| Formula | Space group | Functional | Result |
|---|---|---|---|
| tetragonal YCuCl$_{4}$ | #88 | r²SCAN | conventional cell volume 529.0 Å³; number of formula units Z 4 |
| hexagonal MgYCu$_{2}$ | #194 | PET-OMat-S (machine-learned potential) | cell volume V 149.3 Å³; number of atoms in the cell 8 |
| Bi2SiO4(SO4) | I-4 | r2SCAN+rVV10 | unit-cell volume 283.2 Å³; number of formula units Z 2 |
| rhombohedral Sc$_{2}$PbSb | #166 | r²SCAN | unit-cell volume (hexagonal axes) 311.8 Å³; number of atoms in the cell 12; volume per atom 25.99 Å³ |